[HSE06 + spin-orbit coupling] CdTe/Cd0.125Mg0.875Te on CdTe(001): barrier height for electrons going from CdTe to Cd₀.₁₂₅Mg₀.₈₇₅Te = 0.810 eV, barrier height for holes going from CdTe to Cd₀.₁₂₅Mg₀.₈₇₅Te = 0.563 eV, calculated Eg(CdTe) = 1.27 eV, calculated Eg(Cd₀.₁₂₅Mg₀.₈₇₅Te) = 2.64 eV
[HSE06 + spin-orbit coupling] Hg0.1875Cd0.8125S0.875Se0.125/Hg0.0625Mg0.9375S0.8125Te0.1875 on ZnSe0.5625Te0.4375(001): barrier height for electrons going from Hg₀.₁₈₇₅Cd₀.₈₁₂₅S₀.₈₇₅Se₀.₁₂₅ to Hg₀.₀₆₂₅Mg₀.₉₃₇₅S₀.₈₁₂₅Te₀.₁₈₇₅ = 1.223 eV, barrier height for holes going from Hg₀.₁₈₇₅Cd₀.₈₁₂₅S₀.₈₇₅Se₀.₁₂₅ to Hg₀.₀₆₂₅Mg₀.₉₃₇₅S₀.₈₁₂₅Te₀.₁₈₇₅ = 0.060 eV, calculated Eg(Hg₀.₁₈₇₅Cd₀.₈₁₂₅S₀.₈₇₅Se₀.₁₂₅) = 1.598 eV, calculated Eg(Hg₀.₀₆₂₅Mg₀.₉₃₇₅S₀.₈₁₂₅Te₀.₁₈₇₅) = 2.880 eV
[HSE06 + spin-orbit coupling] Hg₀.₀₆₂₅Mg₀.₉₃₇₅S/Cd₀.₃₁₂₅Mg₀.₆₈₇₅S heterojunction grown on GaAs(001): barrier height for electrons going from Hg₀.₀₆₂₅Mg₀.₉₃₇₅S to Cd₀.₃₁₂₅Mg₀.₆₈₇₅S = -0.119 eV, barrier height for holes going from Hg₀.₀₆₂₅Mg₀.₉₃₇₅S to Cd₀.₃₁₂₅Mg₀.₆₈₇₅S = -0.164 eV, calculated Eg(Hg₀.₀₆₂₅Mg₀.₉₃₇₅S) = 3.81 eV, calculated Eg(Cd₀.₃₁₂₅Mg₀.₆₈₇₅S) = 3.53 eV
[HSE06 + spin-orbit coupling] GaSb/In₀.₅₆₂₅Al₀.₄₃₇₅As heterojunction grown on GaSb(001): barrier height for electrons going from GaSb to In₀.₅₆₂₅Al₀.₄₃₇₅As = -0.376 eV, barrier height for holes going from GaSb to In₀.₅₆₂₅Al₀.₄₃₇₅As = 0.674 eV, calculated Eg(GaSb) = 0.589 eV, calculated Eg(In₀.₅₆₂₅Al₀.₄₃₇₅As) = 0.887 eV
[a dielectric-dependent hybrid + spin-orbit coupling] β-Al₀.₇₅Ga₁.₂₅O₃/β-Al₀.₅In₀.₂₅Ga₁.₂₅O₃ heterojunction grown on β-Al₀.₂₅Ga₁.₇₅O₃(2̄01): barrier height for electrons going from β-Al₀.₇₅Ga₁.₂₅O₃ to β-Al₀.₅In₀.₂₅Ga₁.₂₅O₃ = -0.343 eV, calculated Eg(β-Al₀.₇₅Ga₁.₂₅O₃) = 5.817 eV, calculated Eg(β-Al₀.₅In₀.₂₅Ga₁.₂₅O₃) = 5.229 eV
[HSE06 + spin-orbit coupling] ZnTe/ZnSe heterojunction grown on ZnSe₀.₅Te₀.₅(110): barrier height for electrons going from ZnTe to ZnSe = -1.06 eV, barrier height for holes going from ZnTe to ZnSe = 1.02 eV, calculated Eg(ZnTe) = 1.90 eV, calculated Eg(ZnSe) = 1.86 eV [experiment: the interface of ZnTe with ZnSe: valence band offset = 0.98 eV (in size)]
[HSE06 + spin-orbit coupling] In₀.₂₅Al₀.₇₅P/GaAs₀.₉₃₇₅P₀.₀₆₂₅ heterojunction grown on GaAs(001): barrier height for electrons going from In₀.₂₅Al₀.₇₅P to GaAs₀.₉₃₇₅P₀.₀₆₂₅ = 0.109 eV, barrier height for holes going from In₀.₂₅Al₀.₇₅P to GaAs₀.₉₃₇₅P₀.₀₆₂₅ = -0.804 eV, calculated Eg(In₀.₂₅Al₀.₇₅P) = 2.049 eV, calculated Eg(GaAs₀.₉₃₇₅P₀.₀₆₂₅) = 1.354 eV
[HSE06 + spin-orbit coupling] GaAs0.25Sb0.75/GaSb on GaAs0.25Sb0.75(001): barrier height for electrons going from GaAs₀.₂₅Sb₀.₇₅ to GaSb = 0.310 eV, barrier height for holes going from GaAs₀.₂₅Sb₀.₇₅ to GaSb = -0.201 eV, calculated Eg(GaAs₀.₂₅Sb₀.₇₅) = 0.570 eV, calculated Eg(GaSb) = 0.679 eV
[HSE06 + spin-orbit coupling] Si₀.₇₅Ge₀.₂₅/Si₀.₉₀₆₂₅Ge₀.₀₉₃₇₅ heterojunction grown on Si₀.₇₅Ge₀.₂₅(001): barrier height for electrons going from Si₀.₇₅Ge₀.₂₅ to Si₀.₉₀₆₂₅Ge₀.₀₉₃₇₅ = -0.130 eV, barrier height for holes going from Si₀.₇₅Ge₀.₂₅ to Si₀.₉₀₆₂₅Ge₀.₀₉₃₇₅ = 0.096 eV, calculated Eg(Si₀.₇₅Ge₀.₂₅) = 1.020 eV, calculated Eg(Si₀.₉₀₆₂₅Ge₀.₀₉₃₇₅) = 0.986 eV
[HSE06 + spin-orbit coupling] InAs/In₀.₆₈₇₅Al₀.₃₁₂₅As₀.₇₅Sb₀.₂₅ heterojunction grown on In₀.₆₂₅Al₀.₃₇₅As(001): barrier height for electrons going from InAs to In₀.₆₈₇₅Al₀.₃₁₂₅As₀.₇₅Sb₀.₂₅ = 0.489 eV, barrier height for holes going from InAs to In₀.₆₈₇₅Al₀.₃₁₂₅As₀.₇₅Sb₀.₂₅ = -0.120 eV, calculated Eg(InAs) = 0.319 eV, calculated Eg(In₀.₆₈₇₅Al₀.₃₁₂₅As₀.₇₅Sb₀.₂₅) = 0.688 eV
[HSE06 + spin-orbit coupling] Si₀.₁₈₇₅Ge₀.₈₁₂₅/Si₀.₅Ge₀.₅ heterojunction grown on Si₀.₁₂₅Ge₀.₈₇₅(001): barrier height for electrons going from Si₀.₁₈₇₅Ge₀.₈₁₂₅ to Si₀.₅Ge₀.₅ = -0.329 eV, barrier height for holes going from Si₀.₁₈₇₅Ge₀.₈₁₂₅ to Si₀.₅Ge₀.₅ = 0.184 eV, calculated Eg(Si₀.₁₈₇₅Ge₀.₈₁₂₅) = 0.892 eV, calculated Eg(Si₀.₅Ge₀.₅) = 0.747 eV
[HSE06 + spin-orbit coupling] AlAs0.8125P0.1875/GaAs on AlAs0.5625P0.4375(001): barrier height for electrons going from AlAs₀.₈₁₂₅P₀.₁₈₇₅ to GaAs = 0.163 eV, barrier height for holes going from AlAs₀.₈₁₂₅P₀.₁₈₇₅ to GaAs = -0.699 eV, calculated Eg(AlAs₀.₈₁₂₅P₀.₁₈₇₅) = 1.915 eV, calculated Eg(GaAs) = 1.379 eV
[HSE06 + spin-orbit coupling] Ge₀.₈₇₅Sn₀.₁₂₅/Si₀.₄₃₇₅Ge₀.₅₆₂₅ heterojunction grown on Si₀.₂₅Ge₀.₇₅(001): barrier height for electrons going from Ge₀.₈₇₅Sn₀.₁₂₅ to Si₀.₄₃₇₅Ge₀.₅₆₂₅ = -0.123 eV, barrier height for holes going from Ge₀.₈₇₅Sn₀.₁₂₅ to Si₀.₄₃₇₅Ge₀.₅₆₂₅ = 0.638 eV, calculated Eg(Si₀.₄₃₇₅Ge₀.₅₆₂₅) = 0.855 eV
[a dielectric-dependent hybrid + spin-orbit coupling] β-Al₁.₂₅In₀.₂₅Ga₀.₅O₃/β-Al₀.₂₅Ga₁.₇₅O₃ heterojunction grown on β-Ga₂O₃(2̄01): barrier height for electrons going from β-Al₁.₂₅In₀.₂₅Ga₀.₅O₃ to β-Al₀.₂₅Ga₁.₇₅O₃ = -0.617 eV, calculated Eg(β-Al₁.₂₅In₀.₂₅Ga₀.₅O₃) = 5.958 eV, calculated Eg(β-Al₀.₂₅Ga₁.₇₅O₃) = 5.247 eV
[HSE06 + spin-orbit coupling] CdSe/In₀.₈₇₅Ga₀.₁₂₅As heterojunction grown on In₀.₈₇₅Ga₀.₁₂₅As(110) (remark: this method failed a lab check: barrier for electrons): barrier height for electrons going from CdSe to In₀.₈₇₅Ga₀.₁₂₅As = -0.257 eV
[HSE06 + spin-orbit coupling] In₀.₅Ga₀.₅P/In₀.₄₃₇₅Al₀.₅₆₂₅P heterojunction grown on GaAs(001): barrier height for electrons going from In₀.₅Ga₀.₅P to In₀.₄₃₇₅Al₀.₅₆₂₅P = -0.0858 eV, barrier height for holes going from In₀.₅Ga₀.₅P to In₀.₄₃₇₅Al₀.₅₆₂₅P = 0.322 eV, calculated Eg(In₀.₅Ga₀.₅P) = 1.94 eV, calculated Eg(In₀.₄₃₇₅Al₀.₅₆₂₅P) = 2.18 eV
[a dielectric-dependent hybrid + spin-orbit coupling] β-In0.25Ga1.75O3/β-Al0.5In0.5GaO3 on β-In0.25Ga1.75O3(−201): barrier height for electrons going from β-In₀.₂₅Ga₁.₇₅O₃ to β-Al₀.₅In₀.₅GaO₃ = 0.207 eV, calculated Eg(β-In₀.₂₅Ga₁.₇₅O₃) = 4.76 eV, calculated Eg(β-Al₀.₅In₀.₅GaO₃) = 4.73 eV
[HSE06 + spin-orbit coupling] Al₀.₄₃₇₅Ga₀.₅₆₂₅Sb/In₀.₃₁₂₅Al₀.₆₈₇₅Sb heterojunction grown on In₀.₃₁₂₅Ga₀.₆₈₇₅Sb(001): barrier height for electrons going from Al₀.₄₃₇₅Ga₀.₅₆₂₅Sb to In₀.₃₁₂₅Al₀.₆₈₇₅Sb = 0.291 eV, barrier height for holes going from Al₀.₄₃₇₅Ga₀.₅₆₂₅Sb to In₀.₃₁₂₅Al₀.₆₈₇₅Sb = 0.139 eV, calculated Eg(Al₀.₄₃₇₅Ga₀.₅₆₂₅Sb) = 0.914 eV, calculated Eg(In₀.₃₁₂₅Al₀.₆₈₇₅Sb) = 1.34 eV
[HSE06 + spin-orbit coupling] Hg0.5625Zn0.3125Cd0.125S0.125Se0.875/Hg0.1875Cd0.8125S0.8125Te0.1875 on InP(110): barrier height for electrons going from Hg₀.₅₆₂₅Zn₀.₃₁₂₅Cd₀.₁₂₅S₀.₁₂₅Se₀.₈₇₅ to Hg₀.₁₈₇₅Cd₀.₈₁₂₅S₀.₈₁₂₅Te₀.₁₈₇₅ = 0.394 eV, barrier height for holes going from Hg₀.₅₆₂₅Zn₀.₃₁₂₅Cd₀.₁₂₅S₀.₁₂₅Se₀.₈₇₅ to Hg₀.₁₈₇₅Cd₀.₈₁₂₅S₀.₈₁₂₅Te₀.₁₈₇₅ = 0.246 eV, calculated Eg(Hg₀.₅₆₂₅Zn₀.₃₁₂₅Cd₀.₁₂₅S₀.₁₂₅Se₀.₈₇₅) = 0.645 eV, calculated Eg(Hg₀.₁₈₇₅Cd₀.₈₁₂₅S₀.₈₁₂₅Te₀.₁₈₇₅) = 1.29 eV
[HSE06 + spin-orbit coupling] Zn₀.₅₆₂₅Cd₀.₄₃₇₅S/ZnSe heterojunction grown on GaAs(001): barrier height for electrons going from Zn₀.₅₆₂₅Cd₀.₄₃₇₅S to ZnSe = 0.299 eV, barrier height for holes going from Zn₀.₅₆₂₅Cd₀.₄₃₇₅S to ZnSe = -0.577 eV, calculated Eg(Zn₀.₅₆₂₅Cd₀.₄₃₇₅S) = 2.596 eV, calculated Eg(ZnSe) = 2.318 eV
[HSE06 + spin-orbit coupling] AlP₀.₈₁₂₅Sb₀.₁₈₇₅/GaP heterojunction grown on GaP(110): barrier height for electrons going from AlP₀.₈₁₂₅Sb₀.₁₈₇₅ to GaP = 0.817 eV, barrier height for holes going from AlP₀.₈₁₂₅Sb₀.₁₈₇₅ to GaP = 0.297 eV, calculated Eg(GaP) = 2.22 eV
[HSE06 + spin-orbit coupling] Si₀.₅Ge₀.₅/Si₀.₉₆₈₇₅Ge₀.₀₃₁₂₅ heterojunction grown on Si₀.₅Ge₀.₅(001): barrier height for electrons going from Si₀.₅Ge₀.₅ to Si₀.₉₆₈₇₅Ge₀.₀₃₁₂₅ = -0.418 eV, barrier height for holes going from Si₀.₅Ge₀.₅ to Si₀.₉₆₈₇₅Ge₀.₀₃₁₂₅ = 0.251 eV, calculated Eg(Si₀.₅Ge₀.₅) = 0.968 eV, calculated Eg(Si₀.₉₆₈₇₅Ge₀.₀₃₁₂₅) = 0.801 eV
[HSE06 + spin-orbit coupling] Si0.53125Ge0.46875/Si0.375Ge0.625 on Si(001): barrier height for electrons going from Si₀.₅₃₁₂₅Ge₀.₄₆₈₇₅ to Si₀.₃₇₅Ge₀.₆₂₅ = 0.062 eV, barrier height for holes going from Si₀.₅₃₁₂₅Ge₀.₄₆₈₇₅ to Si₀.₃₇₅Ge₀.₆₂₅ = -0.169 eV, calculated Eg(Si₀.₅₃₁₂₅Ge₀.₄₆₈₇₅) = 0.799 eV, calculated Eg(Si₀.₃₇₅Ge₀.₆₂₅) = 0.693 eV
[HSE06 + spin-orbit coupling] Cd0.25Mg0.75S0.9375Se0.0625/GaAs on Ge(110) (remark: this method failed a lab check: barrier for electrons): barrier height for electrons going from Cd₀.₂₅Mg₀.₇₅S₀.₉₃₇₅Se₀.₀₆₂₅ to GaAs = -0.178 eV
[HSE06 + spin-orbit coupling] Zn₀.₃₁₂₅Cd₀.₆₈₇₅Se/MgSe₀.₇₅Te₀.₂₅ heterojunction grown on InP(001): barrier height for electrons going from Zn₀.₃₁₂₅Cd₀.₆₈₇₅Se to MgSe₀.₇₅Te₀.₂₅ = 1.10 eV, barrier height for holes going from Zn₀.₃₁₂₅Cd₀.₆₈₇₅Se to MgSe₀.₇₅Te₀.₂₅ = 0.180 eV, calculated Eg(Zn₀.₃₁₂₅Cd₀.₆₈₇₅Se) = 1.56 eV, calculated Eg(MgSe₀.₇₅Te₀.₂₅) = 2.84 eV
[HSE06 + spin-orbit coupling] In₀.₈₇₅Ga₀.₁₂₅As/Al₀.₅₆₂₅Ga₀.₄₃₇₅As₀.₄₃₇₅Sb₀.₅₆₂₅ heterojunction grown on InP(001): barrier height for electrons going from In₀.₈₇₅Ga₀.₁₂₅As to Al₀.₅₆₂₅Ga₀.₄₃₇₅As₀.₄₃₇₅Sb₀.₅₆₂₅ = 1.19 eV, barrier height for holes going from In₀.₈₇₅Ga₀.₁₂₅As to Al₀.₅₆₂₅Ga₀.₄₃₇₅As₀.₄₃₇₅Sb₀.₅₆₂₅ = -0.114 eV, calculated Eg(In₀.₈₇₅Ga₀.₁₂₅As) = 0.369 eV, calculated Eg(Al₀.₅₆₂₅Ga₀.₄₃₇₅As₀.₄₃₇₅Sb₀.₅₆₂₅) = 1.45 eV
[HSE06 + spin-orbit coupling] In₀.₆₈₇₅Al₀.₃₁₂₅P/InP₀.₆₈₇₅Sb₀.₃₁₂₅ heterojunction grown on InAs₀.₁₂₅P₀.₈₇₅(001): barrier height for electrons going from In₀.₆₈₇₅Al₀.₃₁₂₅P to InP₀.₆₈₇₅Sb₀.₃₁₂₅ = -0.450 eV, barrier height for holes going from In₀.₆₈₇₅Al₀.₃₁₂₅P to InP₀.₆₈₇₅Sb₀.₃₁₂₅ = -0.746 eV, calculated Eg(In₀.₆₈₇₅Al₀.₃₁₂₅P) = 1.780 eV
[HSE06 + spin-orbit coupling] AlAs/GaAs heterojunction grown on AlP₀.₈₁₂₅Sb₀.₁₈₇₅(001): barrier height for electrons going from AlAs to GaAs = 0.0783 eV, barrier height for holes going from AlAs to GaAs = -0.600 eV, calculated Eg(AlAs) = 1.88 eV, calculated Eg(GaAs) = 1.36 eV [experiment: the interface of GaAs with AlAs: conduction band offset = 0.29 eV (AlAs's edge is the higher, 300 K), valence band offset = 0.56 eV (GaAs's edge is the higher)]
[HSE06 + spin-orbit coupling] Zn₀.₃₇₅Cd₀.₆₂₅S₀.₆₈₇₅Te₀.₃₁₂₅/InP heterojunction grown on InP(110) (remark: this method failed a lab check: barrier for electrons): barrier height for electrons going from Zn₀.₃₇₅Cd₀.₆₂₅S₀.₆₈₇₅Te₀.₃₁₂₅ to InP = -0.007 eV
[HSE06 + spin-orbit coupling] InAs₀.₀₆₂₅P₀.₉₃₇₅/Cd₀.₈₇₅Mg₀.₁₂₅S₀.₈₁₂₅Te₀.₁₈₇₅ heterojunction grown on MgSe(110) (remark: this method failed a lab check: barrier for electrons): barrier height for electrons going from InAs₀.₀₆₂₅P₀.₉₃₇₅ to Cd₀.₈₇₅Mg₀.₁₂₅S₀.₈₁₂₅Te₀.₁₈₇₅ = -0.016 eV
[HSE06 + spin-orbit coupling] In₀.₅Ga₀.₅P/GaP heterojunction grown on GaAs₀.₈₇₅P₀.₁₂₅(001): barrier height for electrons going from In₀.₅Ga₀.₅P to GaP = -0.152 eV, barrier height for holes going from In₀.₅Ga₀.₅P to GaP = -0.125 eV, calculated Eg(In₀.₅Ga₀.₅P) = 1.96 eV, calculated Eg(GaP) = 1.68 eV
[HSE06 + spin-orbit coupling] In0.1875Ga0.8125As0.375P0.625/GaAs0.8125P0.1875 on GaAs(001): barrier height for electrons going from In₀.₁₈₇₅Ga₀.₈₁₂₅As₀.₃₇₅P₀.₆₂₅ to GaAs₀.₈₁₂₅P₀.₁₈₇₅ = -0.0647 eV, barrier height for holes going from In₀.₁₈₇₅Ga₀.₈₁₂₅As₀.₃₇₅P₀.₆₂₅ to GaAs₀.₈₁₂₅P₀.₁₈₇₅ = -0.165 eV, calculated Eg(In₀.₁₈₇₅Ga₀.₈₁₂₅As₀.₃₇₅P₀.₆₂₅) = 1.69 eV, calculated Eg(GaAs₀.₈₁₂₅P₀.₁₈₇₅) = 1.46 eV